First-principles data

| formula | space group | system | method | result |
|---|---|---|---|---|
| Ni2ZrAl | Fm-3m | (111) surface, ending in Zr over Ni | r²SCAN | workfunction 2.59 eV |
| VCuGe2 | P4/nmm | - | r²SCAN | electric field gradient Vzz at V -2.29 ×10²¹ V/m²; EFG asymmetry parameter η at the V site 0.00; magnitude of the V quadrupole coupling constant 2.87 MHz; highest ν_NQR(V) 0.616 MHz; electric field gradient Vzz at Cu 2.18 ×10²¹ V/m²; EFG asymmetry parameter η at the Cu site 0.00 |
| HgGa4As4Se | Cm | - | HSE06+D3 | calculated VBM–CBM gap 1.21 eV |
| Cu2HgIn2S5 | Cm | n-type carriers | HSE06 with spin–orbit coupling | absolute Seebeck coefficient S(T = 600 K) at doping level N = 1e+18 cm⁻³ -324 μV/K; absolute Seebeck coefficient S(T = 600 K) at doping level N = 1e+19 cm⁻³ -149 μV/K; absolute Seebeck coefficient S(T = 600 K) at doping level N = 1e+20 cm⁻³ -49 μV/K |
| NiGaGe | F-43m | (100) surface plane, outermost layer half a plane of Ni, subsurface GaGe | r²SCAN | workfunction 4.47 eV |
| chromic fluoride | R-3c | neutral Cr vacancy, Cr-rich | r²SCAN+U | net moment change 0.0 μB |
| La3ONS2 | C2/m | - | r²SCAN | optical dielectric constant 5.59; lattice contribution to the static dielectric constant 12.2; index of refraction 2.36; linear birefringence 0.042; electronic zero-frequency reflectivity R(0) 0.164; electronic part of the polarisability (αel) 23.4 Å³ per formula unit |
| B2 CaPd | - | (110) surface plane, 14.7 Å film | PET-OMat-S (machine-learned potential) | surface energy σ 0.64 J/m^2 |